- sodium beryllium phosphide (NaBe4P3) (P4/mmm, no. 123): r2SCAN+rVV10 net magnetization 0.00 μB/atom